Crystal, Space group, System, Theory, Result
Mg2PtCu, P4/mmm, -, HSE06, lowest optical phonon at the zone centre (negative if imaginary) -41.36 cm⁻¹
Ba3TiRuO6, R-3c, -, GGA-PBEsol, bulk modulus 123 GPa
TiNbSi2, C2/m, -, PET-MAD-S 1.6 (machine-learned potential), formation energy -0.4 eV/atom
Cd2AsCl, I-42d, -, GGA-PBEsol, lowest optical phonon at the zone centre (negative if imaginary) 29.40 cm⁻¹
PbO2, Pnma, -, r²SCAN, states at the Fermi level 0.015 per eV per atom
SrNiPdAs2, I-4m2, -, r²SCAN, permittivity at 633 nm (ε1) -1.1; permittivity at 633 nm (ε2) 12
Mg2Ge5ZnO8, P4mm, external pressure of 1 GPa, rev-vdW-DF2, computed smallest direct gap 1.156 eV
TmPtIn, P-62m, -, r²SCAN, mean Bader basin volume (Tm) 15.4 Å³; mean Bader basin volume (Pt) 26.9 Å³; mean Bader basin volume (In) 20.6 Å³